DFT results

r2SCAN+rVV10 predicts that the TiSi<sub>2</sub>(010) (C49 type)/Al(001) interface has a work of separation of 2.58 J m⁻², a W<sub>ad</sub> (capped at 2γ_metal) of 2.39 J m⁻², an equilibrium wetting angle θ<sub>eq</sub> of 0 ° and an equilibrium interfacial distance d<sub>0</sub> of 1.61 Å.

r2SCAN+rVV10 gives Fm-3m ScSe(100) on Pnma NaMgF3(010) (remark: this method failed a lab check: work of separation) a work of separation of 0.666 J m⁻².

r2SCAN+rVV10 gives P6/mmm TaB2(0001) on Fm-3m Pd(111), fit 2 a work of separation of 5.55 J m⁻², a shortest interatomic distance across the interface of 2.45 Å and a work function of TaB<sub>2</sub> minus that of Pd of -0.430 eV.

r2SCAN+rVV10 gives P4/mmm MnIr(101) on P21/c La2Si2O7(001) (remark: this method failed a lab check: work of separation) a work of separation of 1.35 J m⁻².

r2SCAN+rVV10 predicts that F-43m ZnSe(110) covered by Fm-3m Co<sub>2</sub>MnSi(110) (remark: this method failed a lab check: work of separation) has a work of separation of 1.64 J m⁻².

r2SCAN+rVV10 gives I4<sub>1</sub>/a CaZnF<sub>4</sub>(001) covered by Pm-3m NbRh<sub>3</sub>(100) (remark: this method failed a lab check: work of separation) a work of separation of 1.76 J m⁻².

r2SCAN+rVV10 gives Pm-3m RbAu(110) on I4/m Ga2Te5(121) a work of separation of 0.727 J m⁻², a shortest interatomic distance across the interface of 2.47 Å and an interface dipole potential step ΔV of -2.35 eV.

r2SCAN+rVV10 gives P6<sub>3</sub>22 Ni<sub>3</sub>N(10-11) covered by Pa-3 PdAs<sub>2</sub>(110) a work of separation of 3.22 J m⁻², a shortest interatomic distance across the interface of 2.27 Å and a work function of PdAs<sub>2</sub> minus that of Ni<sub>3</sub>N of 0.33 eV.

r2SCAN+rVV10 predicts that Fd-3m C(100) covered by P4<sub>2</sub>/mnm Bi<sub>2</sub>MgO<sub>6</sub>(100) has a work of separation of 3.09 J m⁻² and a shortest interatomic distance across the interface of 1.33 Å.

r2SCAN+rVV10 predicts that P63/mmc C(0001) on Pnma TlF3(010) (remark: this method failed a lab check: work of separation) has a work of separation of 0.432 J m⁻².

r2SCAN+rVV10 gives P6/mmm YSi<sub>2</sub>(10-10) covered by Fm-3m Co(100) a work of separation of 3.37 J m⁻², a shortest interatomic distance across the interface of 2.21 Å and a work function of Co minus that of YSi<sub>2</sub> of -0.19 eV.

r2SCAN+rVV10 predicts that P2<sub>1</sub>/m ZrS<sub>3</sub>(001) covered by P2<sub>1</sub>/c Ba<sub>2</sub>TiO<sub>4</sub>(10-1) has a work of separation of 0.36 J m⁻², a shortest interatomic distance across the interface of 3.02 Å and an interface dipole potential step ΔV of -0.36 eV.